Computed values

Formula & Space group & Functional & Root-mean-square displacement of sulfur atoms along a at 298 K [Å] & Root-mean-square displacement of sulfur atoms along b at 298 K [Å] & Root mean square atomic displacement (S, ∥ c, 298 K) [Å] \\
\hline
IrAsS & Pca21 & DFT-r2SCAN & 0.056 & 0.056 & 0.056 \\